When BaNi2Si [P6_3/mmc, #194] is calculated with DFT (PBEsol), the magnetic moment per atom is 0.00 Bohr magnetons per atom.
We ran r2SCAN meta-GGA on K2NaRhH6 [Fm-3m, #225] and found that its magnetic moment per atom is 0.00 Bohr magnetons per atom.
When FeB-type YPt is calculated with r2SCAN meta-GGA, the magnetic moment per atom is 0.00 Bohr magnetons per atom.
We ran r2SCAN meta-GGA on ThPdAs [P6_3/mmc, #194] and found that its magnetic moment per atom is 0.11 Bohr magnetons per atom.
When Pd3PtSe [Cmcm, #63] is calculated with r2SCAN meta-GGA, the magnetic moment per atom is 0.00 Bohr magnetons per atom.
When MgNi2P2 [I4/mmm] is calculated with r2SCAN meta-GGA, the magnetic moment per atom is 0.00 Bohr magnetons per atom.
We ran DFT-LDA on Li2YF5 [Pmmn, #59] and found that its magnetic moment per atom is 0.00 Bohr magnetons per atom.
We ran r²SCAN+U on MoSbO4 [I4_1md, #109] and found that its magnetic moment per atom is 0.00 Bohr magnetons per atom.
We ran r²SCAN+U on Mn3Ti3O8 [P2/c, #13] and found that its magnetic moment per atom is 0.21 Bohr magnetons per atom.
We ran r²SCAN+U on Mg2Cr(PO4)2 [P-1] (remark: the magnetic order is undecided) and found that its magnetic moment per atom is 0.31 Bohr magnetons per atom.
When Y2FeRuO7 [Imma] is calculated with r²SCAN+U, the magnetic moment per atom is 0.18 Bohr magnetons per atom.
When LaCuZnP2 [P2_1/m, #11] is calculated with DFT (PBE), the magnetic moment per atom is 0.00 Bohr magnetons per atom.
When ZnBeGe2N4 [P-42m, #111] is calculated with r²SCAN+rVV10, the magnetic moment per atom is 0.00 Bohr magnetons per atom.
When KCu4As2 [R-3m, #166] is calculated with r²SCAN+rVV10, the magnetic moment per atom is 0.00 Bohr magnetons per atom.
When RuIrSb2 [P2_1/c, #14] is calculated with r2SCAN meta-GGA, the magnetic moment per atom is 0.00 Bohr magnetons per atom.
When ThB2C2 [P4/mbm, #127] is calculated with r2SCAN meta-GGA, the magnetic moment per atom is 0.00 Bohr magnetons per atom.
We ran r²SCAN+rVV10 on WO2F2 [Fmm2] and found that its magnetic moment per atom is 0.00 Bohr magnetons per atom.
When Gd2Cu4Ga5P9 [R3m] is calculated with r2SCAN meta-GGA (remark: the magnetic order is undecided), the magnetic moment per atom is 0.00 Bohr magnetons per atom.
We ran r2SCAN meta-GGA on ThPtBe [P-6m2, #187] and found that its magnetic moment per atom is 0.00 Bohr magnetons per atom.
We ran r2SCAN meta-GGA on C15 CaPd2 and found that its magnetic moment per atom is 0.00 Bohr magnetons per atom.
When Ti6In2H [P-3m1, #164] is calculated with r2SCAN meta-GGA, the magnetic moment per atom is 0.00 Bohr magnetons per atom.
We ran r2SCAN meta-GGA on InGaIr2S6 [Fdd2, #43] and found that its magnetic moment per atom is 0.00 Bohr magnetons per atom.
We ran DFT (PBEsol) on BaSbTe2 [P4/mmm, #123] and found that its magnetic moment per atom is 0.00 Bohr magnetons per atom.
We ran r2SCAN meta-GGA on Cs2MgH4 [C2/m, #12] and found that its magnetic moment per atom is 0.00 Bohr magnetons per atom.
We ran r2SCAN meta-GGA on KOsO3 [R-3, #148] and found that its magnetic moment per atom is 0.60 Bohr magnetons per atom.
We ran HSE06 hybrid DFT on TaO(PO4) [Imm2] and found that its magnetic moment per atom is 0.00 Bohr magnetons per atom.
We ran DFT (PBE) on Co2RhNiP2 [P-62m, #189] (+1% uniaxial strain along [0001]) and found that its magnetic moment per atom is 0.16 Bohr magnetons per atom.
When Na2SiTeO6 [P-1, #2] is calculated with r2SCAN meta-GGA, the magnetic moment per atom is 0.00 Bohr magnetons per atom.
When Li2Ba [P6_3/mmc, #194] is calculated with r2SCAN meta-GGA, the magnetic moment per atom is 0.00 Bohr magnetons per atom.
We ran r2SCAN meta-GGA on MgIn [P4/mmm, #123] and found that its magnetic moment per atom is 0.00 Bohr magnetons per atom.
When PdSe2 [C2/c, #15] is calculated with r²SCAN+rVV10, the magnetic moment per atom is 0.00 Bohr magnetons per atom.
We ran r2SCAN meta-GGA on KTl2InF6 [P2_1/c, #14] and found that its magnetic moment per atom is 0.00 Bohr magnetons per atom.